Computed values

K2AgPaSe4 (P2/m) | r2SCAN+rVV10 | atomic volume: 27.9 Å³ per atom
rhombohedral BaNiPdZn (R3m), substitutional calcium impurity at the barium site (Ca(Ba)), 1 out of 8 | PBEsol | density of states within about 0.4 eV of the Fermi energy: 0.545 states/eV per atom
rhombohedral MnTe₃Ti (R-3) | r2SCAN+rVV10 | calculated energy band gap: 0.00 eV
orthorhombic Al₄Pd₂ScSr (Amm2) | r²SCAN | real part of the dielectric constant at a wavelength of 633 nm: -1.4 | imaginary part of the dielectric function at 633 nm: 18
triclinic O₂₄P₆Sb₃V (P1) | r2SCAN+U | E above hull: 0.0 meV/atom | theoretical density: 3.68 g/cm3 | formation energy per atom including spin-orbit coupling: -2.217 eV atom⁻¹
Ga4SnSe7 (Pmn21) | r2SCAN+rVV10 | EFG V_zz (Sn): -14.4 ×10²¹ V/m² | η of the EFG at Sn: 0.69
Ta5N6 (P63/mcm) | r²SCAN | maximum phonon wavenumber: 684 cm-1 | average phonon wavenumber: 378 cm-1 | equivalent Debye temperature for the first phonon frequency moment: 725 K | max. phononic bandgap width: 203 cm-1 | zero-point energy correction: 70.3 meV/atom | c_V(298 K): 0.204 J/(g K)
cadmium thiogallate (CdGa₂S₄), at 300 kelvin | r²SCAN | median mean free path Λ of thermal energy carriers: 130 nm | median group speed of heat-conducting phonon modes: 2.3 km s⁻¹ | median lifetime of heat-carrying phonons: 43 ps
LaPd₃(110) [Pm-3m]/SrP(10-10) [P-62m] | r2SCAN+rVV10 (remark: this method failed a lab check: work of separation) | W_sep: 2.21 J m⁻²
monoclinic BiSc₆Te₅ (C2/m) | r2SCAN+rVV10 | EFG V_zz (Bi): 0.91 ×10²¹ V/m² | η of the EFG at Bi: 0.07 | magnitude of C_Q(Bi): 9.24 MHz | max. NQR freq. (Bi): 1.54 MHz
Cs2As2OF10 (P21/m) | HSE06 | calculated energy band gap: 6.77 eV
ScNiPtCu (Pmmm) | r²SCAN | D(E_F) with spin-orbit interaction: 0.21 per eV per atom | cohesive energy E_c including the spin-orbit interaction: 5.05 eV atom⁻¹
Sc2SbS (R-3m) | r²SCAN | D(E_F): 0.47 per eV per atom
NaCuSe2 (Pnnm) | r²SCAN | modulus of elasticity in shear: 14 GPa | Young's modulus: 37 GPa
KRaCuF6 (P312) | r²SCAN | E above hull: 63 meV/atom | cohesive energy per atom: 4.06 eV atom⁻¹ | theoretical density: 4.47 g/cm3 | formation energy per atom including spin-orbit coupling: -2.783 eV atom⁻¹
tetragonal AgGa₃Sr₂Zn₄ (P-4m2) | r²SCAN | modulus of elasticity in shear: 27.6 GPa | Young's modulus: 71.7 GPa | transverse contraction ratio: 0.30 | theoretical density: 6.10 g/cm3 | bulk modulus: 59.3 GPa | universal anisotropy index A^U: 0.60
tetragonal BaGeP₂ (I-42d), at 300 kelvin | r2SCAN+rVV10 | frequency below which phonons contribute 50% of κ_L: 40 cm-1 | frequency below which phonons contribute 90% of κ_L: 122 cm-1
orthorhombic RhYZn (Pnma) | r²SCAN | worst-axis ρ_0λ: 27.3 ×10⁻¹⁶ Ω m²
TiS2 (Pca21) | r²SCAN | lowest Γ-point phonon frequency excluding acoustic modes (imaginary reported as negative): 117.2 cm-1
BiGaTiS5 (P-1) | r2SCAN+rVV10 | total magnetic moment per atom: 0.00 μB per atom
tetragonal Cu₃Mg₂Nb (P4/mmm) | r2SCAN+SOC | calculated energy band gap: 0.00 eV
tetragonal BCu₂GaS₄ (I-4), copper vacancy (V(Cu)), 2c site (0, 0.5, 0.25) | r2SCAN with HSE06 band edges | (-/0) charge transition level above the VBM: 0.17 eV | (-/0) charge transition level below the CBM: 2.91 eV
monoclinic germania (C2/c) | r²SCAN | hole mass 2° off [10−1]: 4.3 m₀ | hole mass 2° off [101]: 5.4 m₀ | b-axis hole effective mass: 16 m₀
monoclinic LiS₃ScSr (P2₁/m) | r²SCAN | average net Bader charge per Li atom: 0.86 e | average net Bader charge per Sr atom: 1.56 e | average net Bader charge per Sc atom: 1.89 e | average net Bader charge per S atom: -1.43 e
rhombohedral B₂GeMgO₆ (R-3), (11-20)-plane biaxial strain: +4.5% | r²SCAN | lowest Γ-point phonon frequency excluding acoustic modes (imaginary reported as negative): 199.5 cm-1 | one-third of the trace of the high-frequency dielectric tensor: 3.156 | direction-averaged n(0): 1.777
monoclinic Hf₂NbS₄Se₄Ta (C2/m) | r2SCAN+D3(BJ) | theoretical density: 6.730 g/cm3 | average nearest-neighbor distance: 2.529 Å | length of lattice vector a: 12.16 Å | unit-cell edge length b: 7.080 Å | unit cell dimension c: 8.593 Å | cell angle beta (conventional cell): 134.2 °
triclinic Cu₃In₆SiTe₁₃Tl (P1) | r2SCAN+rVV10 | theoretical density: 5.83 g/cm3 | energy relative to competing phases: 32 meV/atom | cohesive energy per atom: 3.15 eV atom⁻¹
triclinic La₄O₁₁Ta₂ (P-1) | GW (G₀W₀@r2SCAN) | calculated energy band gap: 4.86 eV
trigonal BiCl₆NaSn (P-31c) | r2SCAN+rVV10 | calculated energy band gap: 2.65 eV
cubic Gd₃OZn (Pm-3m) | r²SCAN | ε_2 at 0.5 eV excluding the intraband (Drude) term: 46 | ε_2 at 0.75 eV excluding the intraband (Drude) term: 33 | ε_2 at 1 eV excluding the intraband (Drude) term: 25 | ε_2 at 1.25 eV excluding the intraband (Drude) term: 22 | ε_2 at 1.5 eV excluding the intraband (Drude) term: 22 | ε_2 at 2 eV excluding the intraband (Drude) term: 17
Ti5WGa4 (P4/mmm) | r²SCAN | atomic volume: 15.7 Å³ per atom
orthorhombic Al₂BaLa₃ (Pmc2₁) | r²SCAN | atomic volume: 32.5 Å³ per atom